Computed values

Fe8Zn (space group I4/mmm) by r2SCAN meta-GGA → magnetic moment per formula unit 21.07 μB
Cs2ReF2I4 (space group I4/mmm) by r2SCAN meta-GGA (remark: another spin order may be lower) → net moment 3.00 μB/formula unit
Re3Mn3In2C2 (space group P4mm) by DFT-LDA (remark: not the ground state) → magnetic moment 5.13 μB per formula unit
cubic hafnium(IV) nitride by r2SCAN meta-GGA → magnetic moment per formula unit 0.00 μB
Fe2Ni3Pt3 (space group Im-3m) by r2SCAN meta-GGA → total spin moment 10.2 μB per formula unit
Lu2TeI2 (space group R-3m) by r2SCAN+rVV10 → net moment 0.00 μB/formula unit
FeNi2Al4 (space group I4/mmm) by GGA-PBEsol (remark: another spin order may be lower) → magnetic moment 0.55 μB per formula unit
MoReTe4 (space group P-6m2) by vdW-DF-cx → magnetic moment 0.41 μB/formula unit
KBBF (KBBF) by HSE06 hybrid DFT → total magnetic moment 0.00 μB/formula unit
Rb2MnSnS4 (space group I-42m) by DFT-LDA → total spin moment 0.00 μB per formula unit
Cs2SnI4Br2 (space group Imm2) by r2SCAN+rVV10 → magnetic moment 0.00 μB/formula unit
Y3Pt4Si4 (space group P-4m2) by r2SCAN meta-GGA → magnetic moment 0.00 μB per formula unit